Computed values

[r2SCAN] HoH2(110) (Fm-3m), top layer a half-occupied layer of HoH2, then HoH2: average surface stress (fxx + fyy)/2 (positive in tension) = 0.8 N/m
[r2SCAN+U] Na2Ni(SeO4)2·2H2O(01-1) (P-1), top layer Na, then H: outward relaxation of surface Na atoms relative to the slab center = -0.53 Å
[r2SCAN] ScCuAl (P-62m): ωp = 3.85 eV, root-mean-square Fermi velocity = 5.21 ×10⁵ m/s, product of electrical resistivity ρ and carrier mean free path λ = 18.0 ×10⁻¹⁶ Ω m², lowest Drude plasma frequency = 2.42 eV, largest intraband plasma frequency = 5.72 eV, ρ × λ (best axis) = 8.48 ×10⁻¹⁶ Ω m²
[r2SCAN+U] Na2LiUO4 (I4/mmm): calculated electronic band gap = 2.34 eV
[r2SCAN] Ca2HfZrP4 (P2/m): volume per atom = 21.1 Å³ per atom
[r2SCAN+rVV10] Mo(110) on NbB(010) (CrB structure): W_sep = 4.95 J/m^2, work of adhesion Wad (at most 2γ_metal) = 4.95 J/m^2, wetting angle θ = 62 °, separation between the metal and substrate slabs = 2.25 Å
[WC] LaCdPTe (R-3m): calculated electronic band gap = 0.25 eV
[r2SCAN+rVV10] tetragonal MgGeP2(001)/cubic Si(100) junction, coincidence cell 3: W_sep = 1.76 J/m^2, distance between the closest film and substrate atoms = 2.18 Å, interfacial dipole step Δ_dip = -0.05 eV